Calculated properties

compound	symmetry	theory	remark	result
CsBeInF4	Pnma	r2SCAN+rVV10	-	unit-cell volume (28 atoms) 484.1 Å³
GeSe$_2$Sn	Pmn2$_1$, #31	LDA	-	conventional cell volume 190.2 Å³; number of formula units Z 2
Li4Nb4SO7	Cm	CHGNet 0.3.0 (machine-learned potential)	-	volume of the conventional unit cell 349.0 Å³; number of formula units Z 2
K2Sr2W3O12	P1	r²SCAN	-	volume of the unit cell 370.7 Å³; number of formula units Z 1
stannite Cu$_2$MnSe$_4$Sn	I-42m, #121	r²SCAN	-	unit cell volume (Z = 2) 379.0 Å³
Fe3Ni3Sb4	Cm	r2SCAN+rVV10	-	volume of the unit cell (160 atoms) 2640 Å³; volume per atom 16.50 Å³
CuPdSSbSe	Cmc2$_1$, #36	PBEsol	-	conventional cell volume (Z = 4) 392.8 Å³
Mo$_3$N$_4$Zr	P-3m1, #164	r2SCAN+rVV10	-	unit cell volume 83.37 Å³; number of atoms in the cell 8
AgCu$_7$O$_4$	R-3m, #166	MACE-MPA-0 (machine-learned potential)	doubtful: it relaxed to a cell whose proportions differ from the given one's by over 8%	volume of the conventional unit cell (hexagonal axes, Z = 3) 496.6 Å³; volume per atom 13.80 Å³
NaNiO$_8$S$_2$	C2/m, #12	r2SCAN+U	-	cell volume (24 atoms) 287.0 Å³; volume per atom 11.96 Å³
CaSc2SiN4	Cmcm	r²SCAN	-	unit cell volume (32 atoms) 378.2 Å³; volume per atom 11.82 Å³
BiK$_2$SbTe$_4$	C2/m, #12	PET-MAD-S 1.6 (machine-learned potential)	-	cell volume V 586.9 Å³; number of atoms in the cell 16
Ge$_2$Pd$_2$Sr	I4/mmm, #139	PBEsol	-	volume of the unit cell 194.3 Å³; number of formula units Z 2
Ca$_2$Sr$_5$Zn$_2$	Cmce, #64	r²SCAN	-	conventional cell volume (Z = 4) 1520 Å³
Ga$_2$Mg$_2$S$_3$Te$_2$	P-3m1, #164	r2SCAN+rVV10	-	unit-cell volume (9 atoms) 215.1 Å³
GeO$_4$Sn	Cmmm, #65	r²SCAN	-	conventional cell volume 128.6 Å³; number of formula units Z 2
Cs$_2$O$_3$P	C2/m, #12	r²SCAN	-	conventional cell volume 560.6 Å³; number of atoms in the cell 24
BaIn$_2$	Imma, #74	r²SCAN	-	unit-cell volume (12 atoms) 391.2 Å³
Mg$_2$O$_3$Zn	P-3m1, #164	SevenNet-0+D3(BJ) (machine-learned potential)	-	volume of the unit cell (Z = 1) 57.21 Å³
Ba5Sr3	Cmmm	r²SCAN	-	cell volume V 1014 Å³; number of atoms in the cell 16
CuAu-ordered GaInSb$_2$	P-4m2, #115	PBE	-	unit cell volume 134.8 Å³; number of formula units Z 1; volume per atom 33.70 Å³
FeO$_3$Rh	R3c, #161	r2SCAN+U	-	cell volume (hexagonal axes, 30 atoms) 311.4 Å³
F$_6$Li$_2$MgMn	R3, #146	PBE	-	volume of the conventional unit cell (hexagonal axes, 60 atoms) 660.6 Å³
TiTe2	P63mc	optPBE-vdW	-	cell volume (6 atoms) 172.9 Å³
GdO$_6$Sc$_3$	Pc, #7	r²SCAN	-	unit cell volume 486.0 Å³; number of atoms in the cell 40; volume per atom 12.15 Å³
CsMgNaO$_2$	C2/c, #15	MACE-MPA-0 (machine-learned potential)	-	volume of the conventional unit cell (Z = 4) 349.5 Å³
W4BC	P2/c	r²SCAN	-	unit cell volume 153.1 Å³; number of formula units Z 2
ThFe3Co2	P6/mmm	PBE	-	unit cell volume 89.28 Å³; number of atoms in the cell 6
InGa5P5Sb	P3m1	HISS	-	unit cell volume 265.7 Å³; number of atoms in the cell 12
P$_3$Sc$_2$Y$_2$Zr	P2$_1$/c, #14	r²SCAN	-	cell volume (32 atoms) 646.1 Å³; volume per atom 20.19 Å³
AgAl$_2$Ti	P3m1, #156	optB88-vdW	-	cell volume (4 atoms) 67.05 Å³; volume per atom 16.76 Å³
Al$_2$BaS$_4$	Cccm, #66	r2SCAN+rVV10	-	cell volume V (Z = 4) 708.1 Å³